Calculated properties

Al2As4Ca3 (space group C2/c), Ca(Al) by HSE06 hybrid DFT -> (0/-1) acceptor level above the valence band 0.01 eV, (0/-1) acceptor level below the conduction band 1.72 eV